| Compound | Symmetry | Case | Functional | Remark | Result |
|---|---|---|---|---|---|
| Ti₅WMn₄ | #123 | (110) face, thickness t = 4.2 Å | PBEsol+DMFT | - | electronic specific heat coefficient 54.15 mJ/(mol K²) |
| PtAsSe₄ | #12 | - | r2SCAN+rVV10 | - | formation energy relative to the convex hull 48 meV/atom; cohesive energy per atom 3.56 eV atom⁻¹; D(E_F) 0.43 per eV per atom; Sommerfeld parameter γ from the bare DOS at E_F 6.06 mJ/(mol K²); theoretical density 7.31 g/cm3; SOC-corrected formation energy -0.227 eV atom⁻¹ |
| La₂Au₃Zn₄Sn | #115 | - | r2SCAN meta-GGA | - | formation energy relative to the convex hull 38 meV/atom; cohesive energy per atom 3.32 eV atom⁻¹; D(E_F) 0.63 per eV per atom; Sommerfeld parameter γ from the bare DOS at E_F 14.8 mJ/(mol K²); theoretical density 9.82 g/cm3; SOC-corrected formation energy -0.612 eV atom⁻¹ |
| Ca₃PtZn₃ | #12 | - | r2SCAN meta-GGA | - | formation energy relative to the convex hull 34 meV/atom; cohesive energy per atom 2.84 eV atom⁻¹; D(E_F) 0.54 per eV per atom; Sommerfeld parameter γ from the bare DOS at E_F 8.96 mJ/(mol K²); theoretical density 5.16 g/cm3; SOC-corrected formation energy -0.497 eV atom⁻¹ |
| PrMgPt | P-62m | - | r2SCAN meta-GGA | 4f levels left out | formation energy relative to the convex hull 0.0 meV/atom; D(E_F) 0.79 per eV per atom; Sommerfeld parameter γ from the bare DOS at E_F 5.58 mJ/(mol K²); theoretical density 8.68 g/cm3; SOC-corrected formation energy -0.924 eV atom⁻¹ |
| ordered W₀.₅Mo₀.₅Pt | #47 | - | PBEsol+DMFT | - | electronic specific heat coefficient 4.450 mJ/(mol K²) |
| CaLa2CoSn | P4/mmm | - | r2SCAN meta-GGA | - | formation energy relative to the convex hull 128 meV/atom; cohesive energy per atom 3.95 eV atom⁻¹; D(E_F) 0.51 per eV per atom; Sommerfeld parameter γ from the bare DOS at E_F 6.00 mJ/(mol K²); theoretical density 5.73 g/cm3; SOC-corrected formation energy -0.361 eV atom⁻¹ |
| Mn₃CuAl₄ | #123 | - | r2SCAN meta-GGA | - | formation energy relative to the convex hull 1 meV/atom; cohesive energy per atom 3.80 eV atom⁻¹; D(E_F) 0.33 per eV per atom; Sommerfeld parameter γ from the bare DOS at E_F 6.32 mJ/(mol K²); theoretical density 5.13 g/cm3 |
| stannite copper zinc silicon selenide (Cu2ZnSiSe4) | - | - | DFT (PBEsol) | - | lowest Γ-point phonon frequency excluding acoustic modes (imaginary reported as negative) 60.49 cm^-1; orientation-averaged linear thermal expansion coefficient α_L(300 K) 7.592 ppm/°C; mean Gruneisen parameter ⟨γ⟩ (300 K) 0.906; isobaric heat capacity at room temperature 186.72 J/(mol K); entropy at 298.15 K 278.88 J/(mol K) |
| YMg₄Au₂ | #136 | - | r2SCAN meta-GGA | - | formation energy relative to the convex hull 44 meV/atom; cohesive energy per atom 3.06 eV atom⁻¹; D(E_F) 0.60 per eV per atom; Sommerfeld parameter γ from the bare DOS at E_F 9.94 mJ/(mol K²); theoretical density 6.41 g/cm3; SOC-corrected formation energy -0.540 eV atom⁻¹ |
| La2Pd2Ge | Immm | - | PBEsol+DMFT | - | electronic specific heat coefficient 4.500 mJ/(mol K²) |
| LuTlSe₂ | #166 | - | PET-OMAD-S (machine-learned potential) | - | lowest Γ-point phonon frequency excluding acoustic modes (imaginary reported as negative) 41.63 cm^-1; orientation-averaged linear thermal expansion coefficient α_L(300 K) 12.31 ppm/°C; basal-plane linear expansion coefficient α_⊥ at room temperature 20.08 ppm/°C; linear thermal expansion coefficient parallel to the c axis at room temperature -3.235 ppm/°C; mean Gruneisen parameter ⟨γ⟩ (300 K) 1.013; isobaric heat capacity at room temperature 99.00 J/(mol K) |
| TiBi₂ | #140 | (101) face, thickness t = 6.7 Å | PBEsol+DMFT | - | electronic specific heat coefficient 8.607 mJ/(mol K²) |
| FeCoAu₂ | #99 | - | PET-OMat, harmonic, on a structure that the potential relaxed and DFT didn't | - | edge ratio ν_high/ν_low of the lowest-lying vibrational band gap predicted by an ML potential (1 for a gapless spectrum) 1; E_ZP (ML potential) 26.1 meV/atom; MLIP vibrational entropy S_vib at 298 K 160.4 J/(mol K) |
| Pr₂ThS₅ | #62 | - | r2SCAN meta-GGA | - | C_V at 50 K 53.6 J/(mol K); C_V at 100 K 118.4 J/(mol K); C_V at 200 K 170.4 J/(mol K); C_V at 298 K 185.6 J/(mol K); C_V at 600 K 196.0 J/(mol K); C_V at 1000 K 198.4 J/(mol K) |
| CaMnTiN₃ | #63 | - | PET-OMat, harmonic, on a structure that the potential relaxed and DFT didn't | - | edge ratio ν_high/ν_low of the lowest-lying vibrational band gap predicted by an ML potential (1 for a gapless spectrum) 1; E_ZP (ML potential) 61.8 meV/atom; MLIP vibrational entropy S_vib at 298 K 120.6 J/(mol K) |
| W₆₅Si₂₉Al₆ metallic glass | - | - | r2SCAN meta-GGA | a learned potential made the glass; some cells are partly ordered | phonon contribution to the entropy at room temperature 3.81 k_B per atom; zero-point vibrational energy 37.4 meV/atom |
| SrCaMo₂O₈ | #82 | - | PET-OMAD-S (machine-learned potential) | - | orientation-averaged linear thermal expansion coefficient α_L(300 K) 14.82 ppm/°C; mean Gruneisen parameter ⟨γ⟩ (300 K) 1.403; isobaric heat capacity at room temperature 234.4 J/(mol K); entropy at 298.15 K 264.2 J/(mol K) |
| BaRh₂Ge₄S₆ | #61 | - | a learned potential, harmonic, at constant volume, without any electrons' part, on a structure that the potential relaxed and DFT didn't | - | constant-volume heat capacity C_V at 298 K (MLIP, harmonic approximation) 291 J/(mol K) |
| TaCoTe₅ | #63 | - | PBEsol+DMFT | - | electronic specific heat coefficient 9.331 mJ/(mol K²) |
| ScNiRh | #74 | - | r2SCAN meta-GGA | - | formation energy relative to the convex hull 72 meV/atom; cohesive energy per atom 5.35 eV atom⁻¹; D(E_F) 0.98 per eV per atom; Sommerfeld parameter γ from the bare DOS at E_F 6.96 mJ/(mol K²); theoretical density 7.74 g/cm3 |
| RuPdGa₂ | #225 | - | r2SCAN meta-GGA | - | formation energy relative to the convex hull 82 meV/atom; cohesive energy per atom 4.47 eV atom⁻¹; D(E_F) 0.41 per eV per atom; Sommerfeld parameter γ from the bare DOS at E_F 3.84 mJ/(mol K²); theoretical density 10.38 g/cm3 |
| TiTaVO₆ | #102 | - | r2SCAN+U | - | entropy of lattice vibrations at 50 K 9.9 J/(mol K); entropy of lattice vibrations at 100 K 36.0 J/(mol K); entropy of lattice vibrations at 200 K 102.6 J/(mol K); entropy of lattice vibrations at 298 K 162.9 J/(mol K); entropy of lattice vibrations at 600 K 296.1 J/(mol K); entropy of lattice vibrations at 1000 K 405.0 J/(mol K) |
| a-SnO₂-MgO-SiO₂ (molar ratio 66:25:9) | - | - | r2SCAN+rVV10 | a learned potential made the glass | phonon contribution to the entropy at room temperature 2.21 k_B per atom; zero-point vibrational energy 72.9 meV/atom |